Simulation summary

## MoO(SO4) (P21/m, #11), temperature: 100
Boltzmann equation in the hybrid HSE06 results
HSE06-BTE average phonon linewidth normalized by frequency at 100 K: 1.11 %
relative coherence contribution to the lattice thermal conductivity at 100 K (BTE, HSE06): 1.44 %